Simulation summary

In the lab, ScPO4 (I41/amd) shows a linear thermal expansion coefficient of 5.5 10⁻⁶/K (zircon, 293 to 1473 K, average over axes, high-temperature XRD), a linear thermal expansion coefficient of 8.4 10⁻⁶/K (zircon, along c, 293 to 1473 K, high-temperature XRD) and a heat capacity of 93.05 J/(mol K) (298 K). With PBEsol, we obtain for xenotime-type ScPO4 an orientation-averaged linear thermal expansion coefficient αL(300 K) of 5.381 ppm/K, a linear thermal expansivity normal to the c-axis at room temperature of 5.405 ppm/K, a linear thermal expansivity along c at room temperature of 5.333 ppm/K, a Grüneisen constant γ at room temperature of 0.999, a CP(T = 300 K) of 98.52 J/(mol K) and an entropy at 298.15 K of 83.76 J/(mol K).